Computed values

DFT-r2SCAN predicts that tetragonal HfCrIr2 in P4/mmm, No. 123 has a computed band gap of 0.00 eV. r²SCAN+rVV10 predicts that triclinic C28H12F4I2N2 in P-1, No. 2 has a computed least direct gap of 1.79 eV and a computed band gap with spin-orbit coupling of 1.74 eV. DFT-r2SCAN gives orthorhombic Pd3Pt2Sb in Cmmm, No. 65 an interband ε2 (3 eV) of 13 and an interband ε2 (5 eV) of 6.8. DFT-PBEsol gives cubic CaLaPdAg in F-43m, No. 216 a lowest optical phonon at the zone centre (negative if imaginary) of 51.48 cm⁻¹, an electron-phonon coupling constant λ of 0.495 and an electrons' mean free path at 300 K of 5.107 nm. DFT-r2SCAN predicts that hexagonal Y3AgIn3Ge2 in P-62m, No. 189 has an interband ε2 (0.5 eV) of 30, an interband ε2 (0.75 eV) of 51, an interband ε2 (1 eV) of 38, an interband ε2 (1.25 eV) of 34, an interband ε2 (1.5 eV) of 27 and an interband ε2 (2 eV) of 23. DFT-HSE06 predicts that rhombohedral Rb3Ce3ZrS8 in R-3m, No. 166 has a computed band gap of 2.48 eV. DFT-r2SCAN gives orthorhombic BaGaO(BO3) in Pccn, No. 56 a mean Bader basin volume (Ba) of 24.7 Å³, a mean Bader basin volume (Ga) of 9.0 Å³, a mean Bader basin volume (B) of 1.8 Å³ and a mean Bader basin volume (O) of 17.6 Å³. DFT (LDA) predicts that orthorhombic ordered CdSe0.5Te0.5 in Pmm2, No. 25 has a computed band gap of 0.23 eV. DFT-r2SCAN predicts that half-Heusler VCoGe (remark: signs depend on the cell's orientation) has a Pockels coefficient (r41) of -1.76 pm/V. DFT-r2SCAN gives tetragonal UPSe in P4/nmm, No. 129 a unscreened plasma energy of free electrons of 3.71 eV, a least unscreened plasma energy over polarisations of 0.41 eV, a lowest plasmon of 17.96 eV, a sunlight absorbed by an opaque piece of 55 %, a daylight through a 10 nm film of 57 % and a width of hyperbolic range of 0.04 eV. DFT-r2SCAN gives monoclinic Sr3IrO6 in P21/c, No. 14 an elastic constant (C46) of 9.0 GPa. DFT-r2SCAN predicts that La5MgGa4 in P4/mmm has a colour CIELAB (L*) of 83, a colour CIELAB (a*) of -4, a colour CIELAB (b*) of 1 and a colour CIELAB (C*) of 4.